First-principles data

Crystal, Symmetry, Functional, Average vibrational frequency of the zinc atoms [cm^-1], Average vibrational frequency of the indium atoms [cm^-1], Average vibrational frequency of the tin atoms [cm^-1], Average vibrational frequency of the arsenic atoms [cm^-1]
SnIn2ZnAs4, I-42m, r2SCAN+rVV10, 143, 123, 135, 174